{"formula": "CdI2-type PdTe2 (0001)/hexagonal Ru (0001)", "xc": "r²SCAN+rVV10", "work of separation [J/m²]": 2.44, "shortest distance across [Å]": 2.56, "contact potential [eV]": -0.267}
{"formula": "P4/nmm PrOI(001) on P4mm BaTiO3(100), fit 2", "xc": "r²SCAN+rVV10", "work of separation [J/m²]": 0.299, "shortest distance across [Å]": 3.27, "interface dipole [eV]": -0.187}
{"formula": "zinc-blende BN (110)/orthorhombic MoO3 (100)", "xc": "r²SCAN+rVV10", "work of separation [J/m²]": 0.509, "shortest distance across [Å]": 1.57, "interface dipole [eV]": 0.403}
{"formula": "3C-Ag (100)/cubic LiCl (100)", "xc": "r²SCAN+rVV10", "remark": "this method failed a lab check: work of separation", "work of separation [J/m²]": 0.383}
{"formula": "cubic ZnS (110)/orthorhombic AlInN2 (100) [wurtzite (11-20)]", "xc": "r²SCAN+rVV10", "work of separation [J/m²]": 0.91, "shortest distance across [Å]": 1.96, "interface dipole [eV]": 1.16}
{"formula": "cubic ZrRu (100)/wurtz-stannite Cu2MgSiSe4 (010)", "xc": "r²SCAN+rVV10", "remark": "this method failed a lab check: work of separation", "work of separation [J/m²]": 2.14}
{"formula": "cubic PbSe (100)/cubic ErAuSn (100)", "xc": "r²SCAN+rVV10", "work of separation [J/m²]": 0.81, "shortest distance across [Å]": 2.66}
{"formula": "β-Ta2N (0001)/cubic LaRu2 (111)", "xc": "r²SCAN+rVV10", "work of separation [J/m²]": 3.61, "shortest distance across [Å]": 2.54, "contact potential [eV]": 2.06}
{"formula": "orthorhombic HfSi (110)/cubic ScNiBi (110)", "xc": "r²SCAN+rVV10", "remark": "this method failed a lab check: work of separation", "work of separation [J/m²]": 2.10}
{"formula": "monoclinic Ba3As14 (001)/NaCl-type KI (100)", "xc": "r²SCAN+rVV10", "work of separation [J/m²]": 0.15, "shortest distance across [Å]": 3.38, "interface dipole [eV]": 0.09}
{"formula": "rhombohedral Sr2NBr (0001)/cubic BAs (111)B", "xc": "r²SCAN+rVV10", "work of separation [J/m²]": 0.22, "shortest distance across [Å]": 3.06}
{"formula": "P21/c Sr2B2O5(100) on I-42d CuGaSe2(101), fit 2", "xc": "r²SCAN+rVV10", "work of separation [J/m²]": 1.09, "shortest distance across [Å]": 1.89, "interface dipole [eV]": -2.58}
{"formula": "layered hexagonal MgMoN2 (0001)/tetragonal ZnP2 (001)", "xc": "r²SCAN+rVV10", "work of separation [J/m²]": 1.10, "shortest distance across [Å]": 2.05, "interface dipole [eV]": -0.525}
{"formula": "Ga (010) on YTaO4 (010)", "xc": "r²SCAN+rVV10", "remark": "this method failed a lab check: a work of adhesion's change between two substrates", "work of separation [J/m²]": 0.59, "work of adhesion (at most twice the metal's surface energy) [J/m²]": 0.59, "contact angle [degrees]": 124}
{"formula": "I-42d ZnGeAs2(110) on P-4m2 AlGaAs2(100) [zincblende (110)]", "xc": "r²SCAN+rVV10", "work of separation [J/m²]": 1.80, "shortest distance across [Å]": 2.43, "interface dipole [eV]": 0.13}
{"formula": "fluorite-type PtIn2 (110)/t-HfO2 (100)", "xc": "r²SCAN+rVV10", "remark": "this method failed a lab check: work of separation", "work of separation [J/m²]": 0.83}
{"formula": "tetragonal La2O2Te (103)/cubic InAs (110)", "xc": "r²SCAN+rVV10", "work of separation [J/m²]": 0.623, "shortest distance across [Å]": 2.23, "interface dipole [eV]": -0.996}
{"formula": "cubic InP (110)/monoclinic SrBiO3 (010)", "xc": "r²SCAN+rVV10", "work of separation [J/m²]": 1.92, "shortest distance across [Å]": 1.61, "interface dipole [eV]": 0.652}
{"formula": "cubic BAs (110)/cubic Lu2Ti2O7 (110)", "xc": "r²SCAN+rVV10", "work of separation [J/m²]": 1.09, "shortest distance across [Å]": 1.46, "interface dipole [eV]": 1.91}
{"formula": "P-6m2 GaSe(0001) on P-3m1 ZrSe2(0001)", "xc": "r²SCAN+rVV10", "work of separation [J/m²]": 0.295, "shortest distance across [Å]": 3.80, "interface dipole [eV]": -0.119}
{"formula": "C49 ZrSi2 (010)/H-phase Ti2AlN (0001)", "xc": "r²SCAN+rVV10", "work of separation [J/m²]": 5.44, "shortest distance across [Å]": 2.58, "contact potential [eV]": 0.51}
{"formula": "R3m CsGeI3(11-20) on Pm-3m BaSnO3(100), fit 3", "xc": "r²SCAN+rVV10", "work of separation [J/m²]": 0.304, "shortest distance across [Å]": 2.92, "interface dipole [eV]": 0.202}
{"formula": "cubic CdTe (110)/orthorhombic GeF2 (011)", "xc": "r²SCAN+rVV10", "work of separation [J/m²]": 0.19, "shortest distance across [Å]": 2.46, "interface dipole [eV]": 0.15}
{"formula": "tetragonal W2B (101)/NaCl-type NaI (100)", "xc": "r²SCAN+rVV10", "remark": "this method failed a lab check: work of separation", "work of separation [J/m²]": 0.807}